First-principles data

When Ti2W3Si4 (P2_1/c) is calculated with r2SCAN, the imaginary part of the interband dielectric function at 0.5 eV is 114, the imaginary part of the interband dielectric function at 0.75 eV is 71, the imaginary part of the interband dielectric function at 1 eV is 43, the imaginary part of the interband dielectric function at 1.25 eV is 32, the imaginary part of the interband dielectric function at 1.5 eV is 21 and the imaginary part of the interband dielectric function at 2 eV is 15. When TaNiPtZn (F-43m) is calculated with r2SCAN, the imaginary part of the interband dielectric function at 0.5 eV is 45, the imaginary part of the interband dielectric function at 0.75 eV is 59, the imaginary part of the interband dielectric function at 1 eV is 27, the imaginary part of the interband dielectric function at 1.25 eV is 14, the imaginary part of the interband dielectric function at 1.5 eV is 12 and the imaginary part of the interband dielectric function at 2 eV is 24.